Simulation summary

When sodium iron zirconium fluoride (NaFeZr2F11) (C2/m) is calculated with r²SCAN+U, the molecular-field ordering temperature is 1.3 K and the ΘCW is -1.6 K.